Calculated properties

compound & symmetry & case & theory & remark & result \\
\hline
Ca5 Mn8 O24 Sr3 & No. 6 & - & DFT-r2SCAN & - & bulk modulus 195 GPa \\
MoO3 (molybdenum trioxide) & No. 33 & - & DFT-r2SCAN & - & mean Bader charge (Mo) 2.87 e; mean Bader charge (O) -0.96 e \\
C20H44Li2N4(10-1) & No. 2 & H (out of C2H3) termination above H, H, CH, H, H, C2H2 (out of C2H3) and H & r²SCAN+rVV10 & - & tensile surface stress averaged over directions 0.1 N/m \\
F1 H4 Li5 & No. 12 & - & DFT-PBEsol & - & lowest optical phonon at the zone centre (negative if imaginary) 231.0 cm⁻¹ \\
VOF3 (vanadium oxytrifluoride) & No. 8 & - & r²SCAN+rVV10 & - & hole mass (at 27° from [10−1]) 26 m_e; hole mass (along b) 33 m_e \\
Al2CO (aluminum monoxycarbide) & No. 166 & free holes & r²SCAN+SOC & The undoped crystal's own electrons and holes change the coefficient by 10 μV/K or more up to 10¹⁸ per cm³ at 900 K, and the second set's often at heavier doping and lower temperature too. Those values hang on the gap, and on giving electrons and holes the same relaxation time. r2SCAN usually makes a gap too narrow. HSE06 gives these bands a gap of 1.76 eV & Seebeck coefficient at 300 K (doping 1e+18 per cm³) 615 μV/K; Seebeck coefficient at 300 K (doping 1e+19 per cm³) 417 μV/K; Seebeck coefficient at 300 K (doping 1e+20 per cm³) 218 μV/K; Seebeck coefficient at 300 K (doping 1e+21 per cm³) 44 μV/K \\
As4 Be1 Cd1 Sn2 & No. 121 & n-type conduction & HSE06+SOC & - & Seebeck coefficient at 900 K (doping 1e+18 per cm³) -354 μV/K; Seebeck coefficient at 900 K (doping 1e+19 per cm³) -282 μV/K; Seebeck coefficient at 900 K (doping 1e+20 per cm³) -122 μV/K \\
CaMn2Si2C & P4/mmm & - & DFT-r2SCAN & - & width of hyperbolic range 0.00 eV; mean interband ε2 from 800 to 2500 nm 35 \\